DFT results

* Hf6N2Po (space group C2221): PBEsol conventional cell volume 634.3 Å³, number of formula units Z 4, volume per atom 17.62 Å³
* HgCd3Se2Te2 (space group #35): PET-OMAD-S (machine-learned potential) conventional cell volume (16 atoms) 499.8 Å³
* Ni4BeB (space group #125): r2SCAN conventional cell volume (Z = 2) 106.3 Å³
* ZrTiO4Br4 (space group C2): rVV10 conventional cell volume 447.3 Å³, number of atoms in the cell 20